Simulation summary

[r2SCAN] Y2ZrIr4Ge3 (P-4m2, No. 115) (remark: metallic, and in good metals electrons carry most of the heat): K/G = 3.32, longitudinal sound velocity = 4.56 km/s, sound velocity vT (shear mode) = 2.11 km/s, average sound velocity = 2.38 km/s, TD = 268 K, minimum lattice thermal conductivity κ_min = 0.70 W/(m K)
[r2SCAN+rVV10] C22H30O4S2Si2 (P-1, No. 2): K/G = 2.32, longitudinal sound velocity = 3.74 km/s, sound velocity vT (shear mode) = 1.96 km/s, average sound velocity = 2.19 km/s, TD = 304 K, minimum lattice thermal conductivity κ_min = 0.93 W/(m K)
[r2SCAN] La3IrIn (P2_1/m, No. 11) (remark: metallic, and in good metals electrons carry most of the heat): K/G = 2.86, longitudinal sound velocity = 2.82 km/s, sound velocity vT (shear mode) = 1.38 km/s, average sound velocity = 1.55 km/s, TD = 146 K, minimum lattice thermal conductivity κ_min = 0.31 W/(m K)
[r2SCAN+U+rVV10] V2I3Br (C2/m): K/G = 1.61, longitudinal sound velocity = 2.62 km/s, sound velocity vT (shear mode) = 1.53 km/s, average sound velocity = 1.70 km/s, TD = 160 K, minimum lattice thermal conductivity κ_min = 0.32 W/(m K)
[r2SCAN] YSF (R-3m, No. 166): K/G = 2.24, longitudinal sound velocity = 5.76 km/s, sound velocity vT (shear mode) = 3.05 km/s, average sound velocity = 3.41 km/s, TD = 377 K, minimum lattice thermal conductivity κ_min = 0.91 W/(m K)
[r2SCAN] Ag2Au2Zn3 (C2/m, No. 12) (remark: metallic, and in good metals electrons carry most of the heat): K/G = 4.14, longitudinal sound velocity = 3.52 km/s, sound velocity vT (shear mode) = 1.51 km/s, average sound velocity = 1.70 km/s, TD = 201 K, minimum lattice thermal conductivity κ_min = 0.57 W/(m K)
[r2SCAN] Ag12Au3Sn (P4/mmm, No. 123) (remark: metallic, and in good metals electrons carry most of the heat): K/G = 4.23, longitudinal sound velocity = 3.45 km/s, sound velocity vT (shear mode) = 1.46 km/s, average sound velocity = 1.65 km/s, TD = 189 K, minimum lattice thermal conductivity κ_min = 0.52 W/(m K)
[r2SCAN] Ce6Mg23P (Fm-3m, No. 225) (remark: metallic, and in good metals electrons carry most of the heat): K/G = 1.57, longitudinal sound velocity = 4.89 km/s, sound velocity vT (shear mode) = 2.87 km/s, average sound velocity = 3.18 km/s, TD = 321 K, minimum lattice thermal conductivity κ_min = 0.68 W/(m K)
[r2SCAN] ZrFeB4 (Cmmm) (remark: metallic, and in good metals electrons carry most of the heat): K/G = 1.10, longitudinal sound velocity = 9.10 km/s, sound velocity vT (shear mode) = 5.83 km/s, average sound velocity = 6.40 km/s, TD = 923 K, minimum lattice thermal conductivity κ_min = 2.7 W/(m K)
[r2SCAN+rVV10] C12H16N4Na (C2/c, No. 15): K/G = 2.55, longitudinal sound velocity = 3.64 km/s, sound velocity vT (shear mode) = 1.85 km/s, average sound velocity = 2.07 km/s, TD = 294 K, minimum lattice thermal conductivity κ_min = 0.93 W/(m K)
[r2SCAN] La6PdAg (I4/mmm) (remark: metallic, and in good metals electrons carry most of the heat): K/G = 2.23, longitudinal sound velocity = 2.87 km/s, sound velocity vT (shear mode) = 1.52 km/s, average sound velocity = 1.70 km/s, TD = 159 K, minimum lattice thermal conductivity κ_min = 0.33 W/(m K)
[r2SCAN] ZnBeGe2N4 (I-4, No. 82): K/G = 1.58, longitudinal sound velocity = 8.05 km/s, sound velocity vT (shear mode) = 4.72 km/s, average sound velocity = 5.23 km/s, TD = 717 K, minimum lattice thermal conductivity κ_min = 2.1 W/(m K)
[r2SCAN+U] Sr2NiSbO6 (I4/m, No. 87): K/G = 2.03, longitudinal sound velocity = 6.18 km/s, sound velocity vT (shear mode) = 3.37 km/s, average sound velocity = 3.76 km/s, TD = 487 K, minimum lattice thermal conductivity κ_min = 1.4 W/(m K)
[r2SCAN] Ca3Ag2Au2 (Cmmm, No. 65) (remark: metallic, and in good metals electrons carry most of the heat): K/G = 3.70, longitudinal sound velocity = 3.01 km/s, sound velocity vT (shear mode) = 1.34 km/s, average sound velocity = 1.52 km/s, TD = 156 K, minimum lattice thermal conductivity κ_min = 0.38 W/(m K)
[r2SCAN] calciborite (CaB2O4) (Pccn): K/G = 2.04, longitudinal sound velocity = 8.27 km/s, sound velocity vT (shear mode) = 4.50 km/s, average sound velocity = 5.02 km/s, TD = 686 K, minimum lattice thermal conductivity κ_min = 2.0 W/(m K)
[r2SCAN] LaMgGa (P-62m, No. 189) (remark: metallic, and in good metals electrons carry most of the heat): K/G = 1.43, longitudinal sound velocity = 4.51 km/s, sound velocity vT (shear mode) = 2.72 km/s, average sound velocity = 3.01 km/s, TD = 304 K, minimum lattice thermal conductivity κ_min = 0.64 W/(m K)